* RbPbBi intermetallic (Imm2, #44): r2SCAN+rVV10 nearest-neighbour bond length d(Pb–Bi) 3.18 Å, nearest-neighbour bond length d(Rb–Bi) 3.94 Å